DFT results

InRu5Hf4 in P4/mmm, 99Ru nuclear gamma resonance (NGR) spectrum / r²SCAN / mean isomer shift against Ru metal: -0.23 mm/s